Computed values

crystal & symmetry & measured & theory & result \\
\hline
lead monosulfide (PbS) & No. 63 & PbS (rocksalt, Fm-3m): smallest direct gap = 0.41 eV (300 K) & HSE06 & calculated E$_g$^dir 1.68 eV \\
CaGe(PO$_4$)$_2$ & No. 15 & - & GW (G0W0@r²SCAN) & calculated E$_g$^dir 8.17 eV; QP weight at the VBM 0.81; Z$_{CBM}$ 0.85; calculated band gap in the presence of spin-orbit coupling 7.94 eV; calculated minimum vertical band gap in the presence of SOC 8.18 eV \\